First-principles data

Compound & Symmetry & Method & Result \\
\hline
Fe4OF7 & No. 36 & r2SCAN+U & principal EFG component Vzz at the O site -3.81 ×10²¹ V/m²; asymmetry parameter of the electric field gradient at O 0.46; magnitude of the O quadrupole coupling constant 2.36 MHz; highest-frequency O NQR line 0.680 MHz \\
NaKCsH3 & No. 11 & DFT (r2SCAN) & principal EFG component Vzz at the Cs site 7.17 ×10²¹ V/m²; asymmetry parameter of the electric field gradient at Cs 0.73; magnitude of the Cs quadrupole coupling constant 0.595 MHz; highest-frequency Cs NQR line 0.120 MHz; principal EFG component Vzz at the K site 1.00 ×10²¹ V/m²; asymmetry parameter of the electric field gradient at K 0.96 \\
Y4SbAs2Se & P2/m & r2SCAN+rVV10 & principal EFG component Vzz at the Sb site 1.17 ×10²¹ V/m²; asymmetry parameter of the electric field gradient at Sb 0.08; magnitude of the Sb quadrupole coupling constant 15.3 MHz; highest-frequency Sb NQR line 4.59 MHz; principal EFG component Vzz at the Se site -2.17 ×10²¹ V/m²; asymmetry parameter of the electric field gradient at Se 0.23 \\
Sc6ZnSe5 & No. 12 & DFT (r2SCAN) & principal EFG component Vzz at the Zn site 0.41 ×10²¹ V/m²; asymmetry parameter of the electric field gradient at Zn 0.74; magnitude of the Zn quadrupole coupling constant 1.21 MHz; highest-frequency Zn NQR line 0.334 MHz \\